Calculated properties

Calculations on K2SrBr4 (space group #122) with r2SCAN meta-GGA yield a cell volume V of 903.8 Å³ and a number of atoms in the cell of 28.
With PET-OMat-S (machine-learned potential), we obtain for CaCoAuGe2 (space group #119) a cell volume V (10 atoms) of 188.4 Å³.
With r2SCAN meta-GGA, we obtain for PrNiGe3 (space group Cmmm) a cell volume V (20 atoms) of 378.6 Å³ and a volume per atom of 18.93 Å³.
Calculations on Sc5AgSeS7 (space group #160) with DFT (PBEsol) yield a cell volume V (hexagonal axes, 42 atoms) of 912.9 Å³.
With BEEF-vdW, we obtain for L12 Ag3In a cell volume V of 79.20 Å³ and a number of formula units Z of 1.
Calculations on Pd5CuBi (space group #123) with DFT (PBEsol) yield a cell volume V of 115.3 Å³, a number of atoms in the cell of 7 and a volume per atom of 16.47 Å³.
Calculations on SrZnOTe (space group #186) with AM05 yield a cell volume V (8 atoms) of 185.9 Å³.
Calculations on IrPTe (space group #29) with PET-OMAD-S (machine-learned potential) yield a cell volume V (12 atoms) of 220.9 Å³.